Calculated properties

According to DFT (r2SCAN), BiScO3 (bismuth scandate) (Pnma) (calculated at 300 K) has a third- to second-order force ratio F3/F2 in percent at classical thermal displacements of 16, a four-phonon percentage of the total scattering rate of heat-carrying phonons of 21 and a percentage contribution of tunneling to thermal conductivity of 20.
At the DFT (r2SCAN) level, AgRu(SO4)2 (C2/m) (calculated at 300 K) shows a third- to second-order force ratio F3/F2 in percent at classical thermal displacements of 14.
According to r²SCAN+rVV10, Ga4Sb3As (I-42m) (calculated at 300 K) has a third- to second-order force ratio F3/F2 in percent at classical thermal displacements of 17, a four-phonon percentage of the total scattering rate of heat-carrying phonons of 12 and a percentage contribution of tunneling to thermal conductivity of 1.
According to DFT (r2SCAN), K2YF5 (potassium yttrium pentafluoride) (Pnma) (calculated at 300 K) has a third- to second-order force ratio F3/F2 in percent at classical thermal displacements of 22, a four-phonon percentage of the total scattering rate of heat-carrying phonons of 13 and a percentage contribution of tunneling to thermal conductivity of 32.
According to DFT (r2SCAN), LiSrBO3 (P21/c) (calculated at 300 K) has a third- to second-order force ratio F3/F2 in percent at classical thermal displacements of 15, a four-phonon percentage of the total scattering rate of heat-carrying phonons of 8 and a percentage contribution of tunneling to thermal conductivity of 10.
At the r²SCAN+U level, rhombohedral CoZrF6 (R-3) (at 300 K) shows a third- to second-order force ratio F3/F2 in percent at classical thermal displacements of 21, a four-phonon percentage of the total scattering rate of heat-carrying phonons of 23 and a percentage contribution of tunneling to thermal conductivity of 16.
According to r²SCAN+rVV10, Ca5Al2Sb6 (Pbam) (calculated at 300 K) has a third- to second-order force ratio F3/F2 in percent at classical thermal displacements of 20, a four-phonon percentage of the total scattering rate of heat-carrying phonons of 7 and a percentage contribution of tunneling to thermal conductivity of 8.
At the r²SCAN+U level, MgFe(CO3)2 (P-1) (calculated at 600 K) shows a third- to second-order force ratio F3/F2 in percent at classical thermal displacements of 18, a four-phonon percentage of the total scattering rate of heat-carrying phonons of 16 and a percentage contribution of tunneling to thermal conductivity of 12.
At the DFT (r2SCAN) level, YMnAlS4 (Imma) (calculated at 600 K) shows a third- to second-order force ratio F3/F2 in percent at classical thermal displacements of 28, a four-phonon percentage of the total scattering rate of heat-carrying phonons of 18 and a percentage contribution of tunneling to thermal conductivity of 20.
According to DFT (r2SCAN), BaZn2Si2O7 (Cmcm) (calculated at 600 K) has a third- to second-order force ratio F3/F2 in percent at classical thermal displacements of 21, a four-phonon percentage of the total scattering rate of heat-carrying phonons of 20 and a percentage contribution of tunneling to thermal conductivity of 31.
According to DFT (r2SCAN), BaGd2PdO5 (P4/mbm) (calculated at 600 K) has a third- to second-order force ratio F3/F2 in percent at classical thermal displacements of 21, a four-phonon percentage of the total scattering rate of heat-carrying phonons of 17 and a percentage contribution of tunneling to thermal conductivity of 31.
At the r²SCAN+rVV10 level, GeAsS (Pnna) (calculated at 600 K) shows a third- to second-order force ratio F3/F2 in percent at classical thermal displacements of 21, a four-phonon percentage of the total scattering rate of heat-carrying phonons of 18 and a percentage contribution of tunneling to thermal conductivity of 5.
According to r²SCAN+rVV10, CuInSiSe4 (I-4) (calculated at 300 K) has a third- to second-order force ratio F3/F2 in percent at classical thermal displacements of 19, a four-phonon percentage of the total scattering rate of heat-carrying phonons of 13 and a percentage contribution of tunneling to thermal conductivity of 1.
At the r²SCAN+U level, MgFeRhO4 (P4122) (at 600 K) shows a third- to second-order force ratio F3/F2 in percent at classical thermal displacements of 22, a four-phonon percentage of the total scattering rate of heat-carrying phonons of 7 and a percentage contribution of tunneling to thermal conductivity of 6.
At the DFT (r2SCAN) level, monazite-type lanthanum arsenate (P21/c) (calculated at 600 K) shows a third- to second-order force ratio F3/F2 in percent at classical thermal displacements of 22, a four-phonon percentage of the total scattering rate of heat-carrying phonons of 17 and a percentage contribution of tunneling to thermal conductivity of 33.
At the r²SCAN+rVV10 level, MnSnTe2 (R-3m) (at 300 K) shows a third- to second-order force ratio F3/F2 in percent at classical thermal displacements of 28, a four-phonon percentage of the total scattering rate of heat-carrying phonons of 19 and a percentage contribution of tunneling to thermal conductivity of 11.
According to DFT (r2SCAN), monoclinic praseodymium phosphate (calculated at 600 K) has a third- to second-order force ratio F3/F2 in percent at classical thermal displacements of 18, a four-phonon percentage of the total scattering rate of heat-carrying phonons of 14 and a percentage contribution of tunneling to thermal conductivity of 22.
According to r²SCAN+U, MgVO3 (Cmcm) (calculated at 300 K) has a third- to second-order force ratio F3/F2 in percent at classical thermal displacements of 15, a four-phonon percentage of the total scattering rate of heat-carrying phonons of 23 and a percentage contribution of tunneling to thermal conductivity of 3.
According to DFT (r2SCAN), CdIn2GeN4 (I-42m) (calculated at 300 K) has a third- to second-order force ratio F3/F2 in percent at classical thermal displacements of 16, a four-phonon percentage of the total scattering rate of heat-carrying phonons of 5 and a percentage contribution of tunneling to thermal conductivity of 0.00.
At the r²SCAN+U level, Sr6InCr(BO3)6 (R-3) (calculated at 300 K) shows a third- to second-order force ratio F3/F2 in percent at classical thermal displacements of 13, a four-phonon percentage of the total scattering rate of heat-carrying phonons of 6 and a percentage contribution of tunneling to thermal conductivity of 14.
According to r²SCAN+rVV10, CaAl2Si2-type BaCd2As2 (P-3m1) (calculated at 300 K) has a third- to second-order force ratio F3/F2 in percent at classical thermal displacements of 23, a four-phonon percentage of the total scattering rate of heat-carrying phonons of 9 and a percentage contribution of tunneling to thermal conductivity of 2.
According to DFT (r2SCAN), K2B12H12 (potassium dodecahydro-closo-dodecaborate) (Fm-3) (calculated at 600 K) has a third- to second-order force ratio F3/F2 in percent at classical thermal displacements of 22.
According to DFT (r2SCAN), SrZr3O4F6 (Fm-3m) (calculated at 600 K) has a third- to second-order force ratio F3/F2 in percent at classical thermal displacements of 18, a four-phonon percentage of the total scattering rate of heat-carrying phonons of 14 and a percentage contribution of tunneling to thermal conductivity of 36.
At the DFT (r2SCAN) level, GaAl7O12 (R-3) (calculated at 300 K) shows a third- to second-order force ratio F3/F2 in percent at classical thermal displacements of 11 and a four-phonon percentage of the total scattering rate of heat-carrying phonons of 2.